When a Na(110)/TiO₂(110) (P4₂/mnm) Schottky contact is calculated with r2SCAN+rVV10 with HSE06 band edges (remark: this method failed a lab check: a barrier's change between two metals on one substrate), the electron barrier is 0.363 eV and the hole barrier is 3.01 eV.